CuCd(SeO3)2 (#14) by r²SCAN (remark: in its own antiferromagnetic order) → total magnetic moment 0.00 μB/formula unit
L21 MnRh2Si by OFR2 → total spin moment 4.80 μB per formula unit